First-principles data

* CsRbLi₂Br₃Cl in Amm2, No. 38: DFT-HSE06 formation energy per atom -1.88 eV per atom
* ordered Ga₀.₅Al₀.₅Sb in I-42d, No. 122: r2SCAN+rVV10 with independent particles and G0W0's gap variation of the optical absorption onset with polarisation 0.03 eV, high-frequency dielectric constant ε_∞ in the independent-particle approximation 11.34, theoretical maximum solar cell efficiency for a film 30 nm thick 10.3 %, absorption coefficient at 589 nm 3.44 per μm
* MoB₂ in R-3m, No. 166: DFT-PBEsol total magnetic moment per atom 0.00 μB/atom
* KEuPSe₄ in P2₁/m, No. 11: r2SCAN+rVV10 C11 39.9 GPa, C12 12.9 GPa, C13 13.9 GPa, C22 55.2 GPa, C23 9.3 GPa, C33 31.1 GPa
* La₃Pd₂In₉ in Immm, No. 71: DFT-r2SCAN color coordinate L* 80, CIELAB a* 3, CIELAB b* (+ yellow, − blue) 3, colour coordinate C* (CIELAB) 4
* Cu₄SnS₄ in P2₁/c, No. 14: DFT-r2SCAN Cu 3d electron count per atom (filled states) 9.7, VBM-referenced center of mass of the occupied Cu 3d partial DOS -2.28 eV, Sn 5s electron count per atom (filled states) 1.3, VBM-referenced center of mass of the occupied Sn 5s partial DOS -8.74 eV, Sn 5p electron count per atom (filled states) 1.9, S 3p electron count per atom (filled states) 4.8
* Hf5S8Se2 in C2/m, sheet, 2 layers: PET-MAD-S 1.6+D3(BJ) (machine-learned potential) energy of cleavage 0.35 J m-2
* TiTaAl₆ in P4/mmm, No. 123: vdW-DF-C09 (remark: doubtful: it includes the strain energy of another functional's geometry) formation energy per atom -0.35 eV per atom
* Ba₃Au₄Sn₂ in C2/m, No. 12: DFT-r2SCAN formation energy per atom -0.75 eV per atom
* Li₂PaPuCl₈ in P-1, No. 2: r2SCAN+rVV10 DOS at the Fermi level (SOC included) 0.40 per eV per atom
* Y₃ONSe₂ in C2/m, No. 12: DFT-r2SCAN phonon contribution to the Helmholtz free energy (T = 50 K) 44 meV atom⁻¹, phonon contribution to the Helmholtz free energy (T = 100 K) 41 meV atom⁻¹, phonon contribution to the Helmholtz free energy (T = 200 K) 26 meV atom⁻¹, phonon contribution to the Helmholtz free energy (T = 298 K) 2 meV atom⁻¹, phonon contribution to the Helmholtz free energy (T = 600 K) -114 meV atom⁻¹, phonon contribution to the Helmholtz free energy (T = 1000 K) -325 meV atom⁻¹
* NbVGe₄ in C2/m, No. 12: DFT-r2SCAN volume 15.4 A^3/atom